B3 Nb1 (R-3m); MACE-MPA-0 (machine-learned potential); cell volume (hexagonal axes, 24 atoms) 238.7 Å³
I1 Na1 S4 (I41/amd); DFT (PBEsol); unit-cell volume (24 atoms) 663.3 Å³